Crystal & Space group & System & Theory & Result \\
\hline
Nb5W & Cmmm & - & PBEsol with the coupling to phonons & Sommerfeld coefficient 31.58 mJ/(mol K²) \\
rhombohedral double perovskite Ba2BiO6Ta & - & - & r²SCAN, of the electrons alone, at long wavelengths & n 2.268; double refraction 0.021 \\
Al3B6Cr8 & Cmmm & - & r2SCAN & calculated density 5.61 g/cc; signed distance to the hull of all other phases (positive above) 45 meV atom⁻¹; cohesion energy 4.79 eV/atom; electronic density of states at the Fermi level N(EF) 0.34 per eV per atom \\
Bi2Te3 & R-3m & freestanding sheet, 3 layers & PET-OMAD-S+D3(BJ) (machine-learned potential) & cleavage energy Ecl 0.7 J/m² \\